Calculated properties

Calculations on dibarium nitride (Ba2N) (P4/nmm) (cell parameters taken from Ba2O) with r2SCAN yield a mean nearest-neighbour (NN) spacing of 2.443 Å and an average distance from the N site to its 5 nearest neighbors of 2.670 Å.